DFT results

* NbPd4 (I4/m), -1% biaxial strain in the (001) plane: DFT-LDA calculated band gap 0.0 eV
* Cu2CdSiTe2S2 (Fmm2): r2SCAN meta-GGA bulk modulus 62 GPa
* K2OsO2BrCl3 (Fmm2): r2SCAN meta-GGA (remark: doubtful: the cell and its end members may not have kept one structure) energy of mixing from K2OsO2Cl4 and K2OsO2Br4 in the I4/mmm structure 2.630 meV/atom
* Cs2Te2S (Pnma), (011) surface: r2SCAN meta-GGA surface energy 0.1 J/m²
* C10H4Bi2S2 (P21/c): HSE06+D3(BJ) (remark: doubtful: the cell isn't fully relaxed) calculated band gap 0.4 eV
* MgInIO6 (P-31c): r2SCAN shifted to the HSE06 gap refractive index at long wavelengths 1.87, electronic permittivity 3.49, refractive index at 589 nm 1.90, birefringence at long wavelengths 0.056, birefringence at 589 nm 0.053, Abbe number 39
* Ca4CuGa (I422): r2SCAN meta-GGA states at the Fermi level 0.83 per eV per atom
* TlBr2 (Pnna), electrons: HSE06 + SOC Seebeck coefficient at 600 K (doping 1e+18 per cm³) -542 μV/K, Seebeck coefficient at 600 K (doping 1e+19 per cm³) -348 μV/K, Seebeck coefficient at 600 K (doping 1e+20 per cm³) -180 μV/K, Seebeck coefficient at 600 K (doping 1e+21 per cm³) -73 μV/K
* PrCu4Al8 (I4/mmm): r2SCAN meta-GGA superconducting temperature at other mu star without 4f moments (0.10) 0.00 K, superconducting temperature at other mu star without 4f moments (0.16) 0.00 K
* KZn2BO3F2 (R32): SevenNet-l3i5 (machine-learned potential) formation energy -2.2 eV per atom
* C12H16N2O5 (P-1): r2SCAN+rVV10 energy above hull 138 meV/atom, cohesive energy 4.80 eV/atom, density 1.50 g/cm³
* Ba2AgIn (P4/mmm): r2SCAN meta-GGA electrons per atom (filled shells, In 5p) 3.0, band centre from the Fermi level (filled shells, In 5p) -0.89 eV
* Pa2GaC2 (I4/mmm): r2SCAN meta-GGA magnetic moment 0.0 μB per atom
* laffittite (AgHgAsS3): r2SCAN meta-GGA (remark: signs depend on the cell's orientation) piezoelectric strain coefficient (d11) 0.0 pC/N, piezoelectric strain coefficient (d12) 1.2 pC/N, piezoelectric strain coefficient (d13) 2.5 pC/N, piezoelectric strain coefficient (d15) 12.3 pC/N, piezoelectric strain coefficient (d24) 6.3 pC/N, piezoelectric strain coefficient (d26) 5.3 pC/N
* NbSe2H (R3m), on the lattice of NbS2H: r2SCAN+D3(BJ) mean distance to the nearest neighbour 2.257 Å, mean distance from the Se site to its 6 nearest neighbours 2.601 Å
* Li5TaO5 (C2/m), Ta vacancy: r2SCAN with HSE06 band edges (remark: further charges may be stable) transition level above valence band (0/-2) 1.98 eV, transition level below conduction band (0/-2) 3.39 eV, transition level above valence band (-2/-3) 2.73 eV, transition level below conduction band (-2/-3) 2.64 eV, transition level above valence band (-3/-4) 3.34 eV, transition level below conduction band (-3/-4) 2.02 eV
* Cu6GaO8 (Fm-3m): r2SCAN meta-GGA mean Bader basin volume (Cu) 13.7 Å³, mean Bader basin volume (Ga) 7.7 Å³, mean Bader basin volume (O) 11.2 Å³
* La2CdO2S2 (P42/nmc): r2SCAN meta-GGA mean Bader charge (La) 2.07 e, mean Bader charge (Cd) 0.86 e, mean Bader charge (O) -1.33 e, mean Bader charge (S) -1.16 e
* SrAg5 (F-43m), at 1 GPa: HSE06 hybrid DFT lowest optical phonon at the zone centre (negative if imaginary) 51.67 cm⁻¹
* TaVC2 (R-3m): r2SCAN meta-GGA largest spin moment within a sphere 0.57 μB
* Mg3Nb2O8(111) (C2/m), top layer a half-occupied layer of O, then a half-occupied layer of O and Mg, from the bulk band edges: HSE06 hybrid DFT surface electron affinity 3.3 eV
* Rh4ZnIn3 (P4/mmm): r2SCAN meta-GGA colour CIELAB (L*) 77, colour CIELAB (a*) -1, colour CIELAB (b*) 3, colour CIELAB (C*) 3
* Cu2ZnGa (Fm-3m): r2SCAN meta-GGA mean Bader charge (Cu) -0.18 e, mean Bader charge (Zn) 0.24 e, mean Bader charge (Ga) 0.12 e
* film of Nb(110) [Im-3m] on Y2Si2O7(110) [C2/m]: r2SCAN+rVV10 with HSE06 band edges (remark: this method failed a lab check: a barrier's change between two metals on one substrate) electron barrier 1.73 eV, hole barrier 4.89 eV